Computed values

We ran r²SCAN on Pb<sub>3</sub>CdTm<sub>2</sub>(151) in Cmmm and found that its surface energy σ is 0.69 J m-2.
We ran r²SCAN on the (114) surface of MgIn2S4 in I-42m and found that its surface energy σ is 0.61 J m-2.
We ran r²SCAN on Sn<sub>2</sub>Au<sub>3</sub>Ca(010) in Pnma (remark: perhaps lowered by a distortion) and found that its surface energy σ is 0.65 J m-2.
When ZnAuCs(01-15) in R-3m is calculated with r²SCAN, the surface energy σ is 0.32 J m-2.